Calculated properties

Crystal; Symmetry; Functional; Plasma frequency [eV]; Rms Fermi velocity [×10⁵ m/s]; Resistivity times mean free path [×10⁻¹⁶ Ω m²]; Lowest plasma frequency [eV]; Highest plasma frequency [eV]; Resistivity times mean free path along best axis [×10⁻¹⁶ Ω m²]
BaRh; #63; r²SCAN; 2.97; 4.15; 26.0; 2.01; 4.17; 14.8
TaRu2Te6; #12; r2SCAN+rVV10; 1.73; 2.18; 39.4; 1.04; 2.34; 23.2
Ba4GeBi; #15; r²SCAN; 1.55; 3.01; 68.8; 0.93; 2.26; 35.7
CaBiRhO6; #163; r²SCAN; 1.08; 1.75; 81.8; 0.05; 1.32; 54.6